r²SCAN, for the best-conducting or the mean polarisation predicts that HfN (space group P6₃/mmc) (wavelength: 1000, thickness: 10) (remark: above a zero of ε1 at 0.40 eV that is too damped to count) has a lowest plasmon excitation energy (polarization-averaged or polarized along the best-conducting direction) of 3.31 eV.
r²SCAN, for the best-conducting or the mean polarisation predicts that Ni5B3 (space group I4/mcm) (remark: above a zero of ε1 at 3.39 eV that is too damped to count) has a lowest plasmon excitation energy (polarization-averaged or polarized along the best-conducting direction) of 10.67 eV.
r²SCAN, for the best-conducting or the mean polarisation predicts that Bi₃Ba₆O₂ (space group I4/mmm) has a lowest plasmon excitation energy (polarization-averaged or polarized along the best-conducting direction) of 1.01 eV.
r²SCAN, for the best-conducting or the mean polarisation predicts that BiLaBa (space group I4/mmm) (remark: above a zero of ε1 at 1.31 eV that is too damped to count) has a lowest plasmon excitation energy (polarization-averaged or polarized along the best-conducting direction) of 9.99 eV.
r²SCAN, for the best-conducting or the mean polarisation gives MoSi2-type CuHf₂ (remark: above a zero of ε1 at 0.82 eV that is too damped to count) a lowest plasmon excitation energy (polarization-averaged or polarized along the best-conducting direction) of 15.79 eV.
r²SCAN+rVV10, for the best-conducting or the mean polarisation gives NiZnCu₂Te₄ (space group I4̄2m) (wavelength: 633, thickness: 10) a lowest plasmon excitation energy (polarization-averaged or polarized along the best-conducting direction) of 2.56 eV.